Computed values

Crystal & Space group & System & Functional & Remark & Formation enthalpy [eV atom⁻¹] \\
\hline
Sc6Se5S & P-62m & - & SevenNet-l3i5 (machine-learned potential) & - & -1.63 \\
K4H2O2BrCl & Pm & - & r2SCAN+D3(BJ)-ATM & doubtful: it includes the strain energy of another functional's geometry & -1.77 \\
Zr2Cu3Ga & R-3m & - & HSE06 & doubtful: it includes the strain energy of another functional's geometry & -0.27 \\
Ba3As14 & P2_1/c & - & SCAN & - & -0.56 \\
ZnIn2F6 & Pnma & - & HSEsol & - & -2.38 \\
La2GeS & I4_1/amd & - & r2SCAN+rVV10 & - & -1.76 \\
YbCN3H3 & P6_3/m & - & r2SCAN & - & -0.58 \\
W2IrRu & Cmmm & - & BLYP & - & -0.13 \\
Hf0.5Zn0.5Rh & Pm-3m & chemically disordered alloy & r2SCAN & - & -0.82 \\
CuBe2GaSe4 & I-42m & - & r2SCAN+rVV10 & - & -0.73 \\
Cs2PtP2 & Cmcm & - & HSE06 & doubtful: it includes the strain energy of another functional's geometry & -0.65 \\
Ta3AlC4 & Pm-3m & - & r2SCAN & - & -0.46 \\
Mn5(HAsO4)2(AsO4)2·4H2O & C2/c & - & r2SCAN+U & - & -1.54 \\
Fe7Ni & P2/m & - & HSE06 & doubtful: it includes the strain energy of another functional's geometry & 0.01 \\
TiRhIrPt & Pmmm & - & r2SCAN & - & -0.83 \\
CaLa5 & P4/mmm & - & MACE-MPA-0 (machine-learned potential) & - & 0.02 \\